Calculated properties

## lanthanum nickel silicide LaNi$_{2}$Si$_{2}$ [#139]
r2SCAN meta-GGA results
isochoric heat capacity C$_{V}$ at T = 50 K: 30.0 J/(mol K)
isochoric heat capacity C$_{V}$ at T = 100 K: 69.0 J/(mol K)
isochoric heat capacity C$_{V}$ at T = 200 K: 103.5 J/(mol K)
isochoric heat capacity C$_{V}$ at T = 298 K: 114.0 J/(mol K)
isochoric heat capacity C$_{V}$ at T = 600 K: 122.0 J/(mol K)
isochoric heat capacity C$_{V}$ at T = 1000 K: 123.5 J/(mol K)

## barium calcium fluoride Ba$_{2}$CaF$_{8}$ [#8]
r2SCAN meta-GGA results
isochoric heat capacity C$_{V}$ at T = 50 K: 68 J/(mol K)
isochoric heat capacity C$_{V}$ at T = 100 K: 154 J/(mol K)
isochoric heat capacity C$_{V}$ at T = 200 K: 229 J/(mol K)
isochoric heat capacity C$_{V}$ at T = 298 K: 252 J/(mol K)
isochoric heat capacity C$_{V}$ at T = 600 K: 268 J/(mol K)
isochoric heat capacity C$_{V}$ at T = 1000 K: 272 J/(mol K)